DFT results

r2SCAN with HSE06 band edges predicts that a substitutional Nb impurity at the Ti site (Nb_Ti) in double perovskite lanthanum zinc titanate (remark: further charges may be stable) has a ZPL energy for hole capture by the 0 charge state of 3.86 eV, a reorganisation energy λ for hole capture by a centre of charge 0 of 0.91 eV, an average phonon energy ⟨ħω⟩ for hole trapping at a defect of charge 0 of 71 meV, a S (Huang–Rhys, lower bound) for h⁺ capture at q = 0 of 12.9 and an E_em (radiative h⁺ capture, initial charge 0) of 2.95 eV.
r2SCAN predicts that Sr3Ga2ZrO8 (#164) has an energy above the convex hull of 79 meV atom⁻¹, a cohesive energy E_c of 5.69 eV per atom and a ρ_calc of 5.11 g cm⁻³.
LDA gives Fe2NiZnP (#123) (remark: not the ground state) a near-Fermi-level density of states (DOS, window half-width ≈ 0.2 eV) of 0.998 states/eV per atom, a spin polarization near the Fermi level of -40.30 % and a maximum local spin moment of 1.593 μ_B.
r2SCAN gives Sc4TiAu5 (#123) a fractional change in magnetic moment per fractional change in volume of 0.82 and a bulk modulus B of 120 GPa.
r2SCAN+rVV10 predicts that C8H2Mn2O6 (#148) has a mean-field transition temperature T_MF of 103 K, a Curie–Weiss θ of -103 K, a magnon energy bandwidth of 11 meV and a maximum spin wave speed c_max of 3.8 km/s.
r2SCAN predicts that Y3Sn4 (#63) has a bare intraband plasma frequency ħω_p of 2.90 eV, a smallest principal Drude plasma energy ħω_p of 2.48 eV, a lowest volume plasmon energy E_p of 13.75 eV, a solar energy absorption of an opaque layer of 46 %, a T_lum (film thickness 10 nm) of 25 % and a spectral width of the indefinite-permittivity range of 0.00 eV.
r2SCAN predicts that LaRh6As4 (#187) has a bare intraband plasma frequency ħω_p of 2.76 eV, a smallest principal Drude plasma energy ħω_p of 2.63 eV, a lowest volume plasmon energy E_p of 18.07 eV, a solar energy absorption of an opaque layer of 48 %, a T_lum (film thickness 10 nm) of 19 % and a spectral width of the indefinite-permittivity range of 0.00 eV.
r2SCAN+rVV10 gives rutile IrO2(100) grown on monoclinic ZnWO4(010) a smallest cross-interface atomic separation of 1.95 angstrom and an interface dipole Δ of 0.812 eV.
r2SCAN gives ScCuAu2 (Pmmn) a closest Sc–Au contact distance of 2.77 angstrom and a closest Cu–Au contact distance of 2.81 angstrom.
r2SCAN gives YSiF7 (#4) an yttrium 4d occupation number per atom of 0.9, a VBM-referenced center of mass of the occupied Y 4d partial DOS of -2.65 eV, a silicon 3p occupation number per atom of 0.6, a VBM-referenced center of mass of the occupied Si 3p partial DOS of -4.48 eV, a fluorine 2p occupation number per atom of 5.6 and a VBM-referenced center of mass of the occupied F 2p partial DOS of -1.91 eV.
r2SCAN gives Ca3Zn4Si4 (Immm) a modulus of rigidity (G) of 51.0 GPa, an elastic modulus of 123 GPa, a negative ratio of transverse to axial strain of 0.20, a ρ_calc of 3.83 g cm⁻³, a bulk modulus B of 67.3 GPa and a universal elastic anisotropy index of 0.35.
r2SCAN gives La2CoGa4Sn2 (#139) a net magnetization of 0.0 μB per atom.
r2SCAN gives Nb3Sb (Pm-3n) a temperature coefficient of resistivity at 300 K of 0.37 % per K, an electrical resistivity at 77 K of 8.9 micro-ohm cm, an electrical resistivity ρ at 300 K of a 8 nm wire oriented along the most favourable of the three axes of 97 micro-ohm cm, a current-weighted electron mean free path at 300 K of 5.1 nm, a Drude relaxation time at 300 K of 13 fs and an electronic thermal conductivity from the Wiedemann–Franz law at 300 K of 11 W/m-K.
r2SCAN+rVV10 predicts that nesquehonite (MgCO3·3H2O) has a K/G of 2.61, a longitudinal sound velocity of 5.74 km/s, a sound velocity v_T (shear mode) of 2.89 km/s, a mean acoustic wave velocity of 3.24 km/s, a Debye temperature (Θ_D) of 472 K and a minimum phonon thermal conductivity of 1.5 W/m-K.
PET-OMAD-S+D3(BJ) (machine-learned potential) predicts that HgMg2S2Se (#160) has a polycrystalline shear modulus in the Voigt-Reuss-Hill approximation of 14.36 GPa, a modulus of elasticity (Hill average) of 39.72 GPa, an elastic constant C11 of 78.32 GPa, an elastic constant C12 of 52.12 GPa, an elastic constant C13 of 43.27 GPa and an elastic constant C33 of 76.47 GPa.
r2SCAN gives CaLa3VO8 (#63) a valence-band separation E_v1 − E_v2 of 0.00 eV.